| Crystal | Space group | Functional | Absorption of a small sphere in water (400 to 700 nm) [μm²/μm³] | Absorption of a small sphere in water (700 to 1350 nm) [μm²/μm³] |
|---|---|---|---|---|
| Sc4C7 | P21/c | r²SCAN | 13 | 2.6 |